{"formula": "NiSnTaO6", "sg": "P42nm", "xc": "r²SCAN+U", "Ta-site Vzz [×10²¹ V/m²]": -26.2, "ηQ(Ta)": 0.20, "Ta quadrupolar coupling magnitude [MHz]": 2008, "highest Ta NQR frequency [MHz]": 428}